CrTi2Se6 [#12] by r2SCAN+rVV10 → energy above the convex hull 19 meV atom⁻¹, atomization energy per atom 4.39 eV atom⁻¹, total density of states (TDOS) at E_F 0.23 per eV per atom, band-structure Sommerfeld coefficient γ_band 4.77 mJ/(mol K²), density ρ 5.20 g/cc
Ag2ZnPtO4 [#162] by r2SCAN, harmonic, at constant volume → lattice specific heat at 298 K in the harmonic approximation (r2SCAN) 159.2 J/(mol K)
Y3MnAu5 [R-3] by DFT-r2SCAN → vibrational entropy at 50 K 83.7 J/(mol K), vibrational entropy at 100 K 192.6 J/(mol K), vibrational entropy at 200 K 333.0 J/(mol K), vibrational entropy at 298 K 419.4 J/(mol K), vibrational entropy at 600 K 574.2 J/(mol K), vibrational entropy at 1000 K 688.5 J/(mol K)
Y5Zn4Ga [P4/mmm] by DFT-r2SCAN → energy above the convex hull 17 meV atom⁻¹, atomization energy per atom 3.38 eV atom⁻¹, total density of states (TDOS) at E_F 0.82 per eV per atom, band-structure Sommerfeld coefficient γ_band 19.3 mJ/(mol K²), density ρ 5.68 g/cc
Zr6Ru7Ga16 [#225] by DFT-r2SCAN → energy above the convex hull 64 meV atom⁻¹, atomization energy per atom 4.79 eV atom⁻¹, total density of states (TDOS) at E_F 0.42 per eV per atom, band-structure Sommerfeld coefficient γ_band 28.7 mJ/(mol K²), density ρ 8.42 g/cc
Ca6FeN5 [#193] by DFT-r2SCAN → vibrational entropy at 50 K 14 J/(mol K), vibrational entropy at 100 K 65 J/(mol K), vibrational entropy at 200 K 180 J/(mol K), vibrational entropy at 298 K 272 J/(mol K), vibrational entropy at 600 K 462 J/(mol K), vibrational entropy at 1000 K 610 J/(mol K)
Sr4MgAu [#11] by DFT-r2SCAN → energy above the convex hull 67 meV atom⁻¹, atomization energy per atom 2.31 eV atom⁻¹, total density of states (TDOS) at E_F 0.84 per eV per atom, band-structure Sommerfeld coefficient γ_band 11.82 mJ/(mol K²), density ρ 3.90 g/cc, DFT+SOC formation energy -0.263 eV atom⁻¹
Ti8CoAu3 [#123] by DFT-r2SCAN → energy above the convex hull 62 meV atom⁻¹, atomization energy per atom 4.72 eV atom⁻¹, total density of states (TDOS) at E_F 0.47 per eV per atom, band-structure Sommerfeld coefficient γ_band 13.2 mJ/(mol K²), density ρ 8.75 g/cc, DFT+SOC formation energy -0.361 eV atom⁻¹